{"compound": "C (carbon)", "space_group": "Fd-3m", "method": "DFT-LDA", "mean electronic relative permittivity": 5.766, "long-wavelength refractive index (mean over directions)": 2.401, "birefringence (extraordinary less ordinary index)": 0.000, "observed": "electronic permittivity = 5.67 (diamond, square of refractive index, optical refractive index), refractive index = 2.417 (diamond, average index); C (graphite, P63/mmc): size of the birefringence = 0.5 (single crystal)"}
{"compound": "Mg2CdZnSeS3", "space_group": "Cm", "method": "r2SCAN meta-GGA", "mean electronic relative permittivity": 4.714, "long-wavelength refractive index (mean over directions)": 2.171}
{"compound": "Lu2Ge2O7 (lutetium pyrogermanate)", "space_group": "C2/m", "method": "r2SCAN meta-GGA", "mean electronic relative permittivity": 3.330, "long-wavelength refractive index (mean over directions)": 1.825}
{"compound": "Tl2CdGeS4", "space_group": "I-42m", "method": "r2SCAN meta-GGA", "remark": "doubtful", "mean electronic relative permittivity": 6.812, "long-wavelength refractive index (mean over directions)": 2.610}
{"compound": "Cs3LaLu2S6 (cesium lanthanum lutetium sulfide)", "space_group": "Cm", "method": "GAM", "mean electronic relative permittivity": 4.634, "long-wavelength refractive index (mean over directions)": 2.153}
{"compound": "MgH4O2Br2", "space_group": "C2/m", "method": "DFT-LDA", "mean electronic relative permittivity": 2.682, "long-wavelength refractive index (mean over directions)": 1.638}
{"compound": "Zn2Al3InO8 (zinc aluminum indium oxide)", "space_group": "R-3m", "method": "r2SCAN+D4", "mean electronic relative permittivity": 3.477, "long-wavelength refractive index (mean over directions)": 1.865, "birefringence (extraordinary less ordinary index)": 0.078}
{"compound": "MgHgCdS3 (magnesium mercury cadmium sulfide)", "space_group": "Imm2", "method": "DFT-LDA", "remark": "doubtful", "mean electronic relative permittivity": 6.803, "long-wavelength refractive index (mean over directions)": 2.608}
{"compound": "Mg2PbGeP2As2", "space_group": "C2", "method": "r2SCAN meta-GGA", "remark": "doubtful", "mean electronic relative permittivity": 10.87, "long-wavelength refractive index (mean over directions)": 3.296}
{"compound": "ScAl3GeO8", "space_group": "Cm", "method": "DFT (PBEsol)", "mean electronic relative permittivity": 3.529, "long-wavelength refractive index (mean over directions)": 1.879}
{"compound": "MgZn3SeS2Te", "space_group": "Amm2", "method": "DFT (PBEsol)", "remark": "doubtful", "mean electronic relative permittivity": 6.567, "long-wavelength refractive index (mean over directions)": 2.563}
{"compound": "NaPSSe2", "space_group": "Immm", "method": "DFT (PBEsol)", "remark": "doubtful", "mean electronic relative permittivity": 6.200, "long-wavelength refractive index (mean over directions)": 2.490}
{"compound": "Li8ZnCdN4 (lithium zinc cadmium nitride)", "space_group": "P2/m", "method": "DFT (PBEsol)", "remark": "doubtful", "mean electronic relative permittivity": 6.176, "long-wavelength refractive index (mean over directions)": 2.485}
{"compound": "Zr2N2O", "space_group": "I4/mmm", "method": "DFT (PBEsol)", "mean electronic relative permittivity": 5.957, "long-wavelength refractive index (mean over directions)": 2.441}
{"compound": "Au2Al2SSe3", "space_group": "C2", "method": "r2SCAN+D3(BJ)-ATM", "mean electronic relative permittivity": 6.713, "long-wavelength refractive index (mean over directions)": 2.591}
{"compound": "Ca2Al2Se5 (calcium aluminum selenide)", "space_group": "Ima2", "method": "r2SCAN meta-GGA", "remark": "doubtful", "mean electronic relative permittivity": 6.103, "long-wavelength refractive index (mean over directions)": 2.470}
{"compound": "Cs2KAc3Te6 (cesium potassium actinium telluride)", "space_group": "C2/m", "method": "AK13", "mean electronic relative permittivity": 4.389, "long-wavelength refractive index (mean over directions)": 2.095}
{"compound": "Cd2Pb2SeTe3", "space_group": "P3m1", "method": "DFT (PBEsol)", "mean electronic relative permittivity": 9.025, "long-wavelength refractive index (mean over directions)": 3.004}
{"compound": "BaLa2O4 (barium lanthanum oxide)", "space_group": "Fd-3m", "method": "r2SCAN meta-GGA", "mean electronic relative permittivity": 3.713, "long-wavelength refractive index (mean over directions)": 1.927, "birefringence (extraordinary less ordinary index)": 0.000}